Calculations on Sc2TiO5 (Cmcm) with r2SCAN shifted to the HSE06 gap yield an onset of direct absorption at 1 per μm of 5.05 eV, a theoretical onset above band gap of 0.13 eV, an onset of direct absorption at 10 per μm of 5.35 eV, a direct absorption at 589 nm of 0.00 per μm and an efficiency of an ideal solar cell 0.5 μm thick by direct absorption of 0.0 %.
Calculations on Ba2CrSbO6 (Fm-3m) with r2SCAN+SOC yield a largest spin moment on one atom of 2.799 μB and a largest orbital moment on one atom, in size of 0.034 μB.
With r2SCAN with HSE06 band edges, we obtain for the point defect Cl$_{\mathrm{O}}$ in Li$_2$(OH)I (Pnma, orthorhombic) (growth conditions most conducive to defect formation) a formation energy with Fermi level at valence band top (charge +1) of 0.33 eV, a formation energy with Fermi level at valence band top (charge 0) of 3.42 eV and a formation energy with Fermi level at valence band top (charge -1) of 6.13 eV.
Calculations on the interface of AlGaN (Al fraction 0.0625) with In$_{0.375}$Al$_{0.1875}$Ga$_{0.4375}$N, strained to Mg$_{0.25}$Zn$_{0.75}$O (0001) with HSE06 + spin-orbit coupling (remark: this method failed a lab check: barrier for holes) yield a hole barrier from the first layer into the second of -0.182 eV.
Calculations on PdCu$_4$ intermetallic (I4/m, tetragonal) with MEAM (force field) (remark: without LO-TO splitting) yield a top optical phonon of 210 cm⁻¹.
Calculations on KCeVO$_5$ (potassium cerium vanadium oxide) (C2/c, monoclinic) with DFT (r2SCAN) yield a field gradient Vzz (V) of 1.04 ×10²¹ V/m², a field gradient's asymmetry (V) of 0.91, a quadrupole coupling size (V) of 1.31 MHz and a highest NQR line (V) of 0.255 MHz.
Calculations on RbTl2ZrI8 (P-1) with r2SCAN+rVV10 yield a theoretical band gap of 0.00 eV.
Calculations on R-3m Ba3Nb2O8(0001) on Pn-3m Cu2O(111) with r2SCAN+rVV10 with HSE06 band edges yield a valence offset (film less substrate) of -2.60 eV and a conduction offset (film less substrate) of 1.63 eV.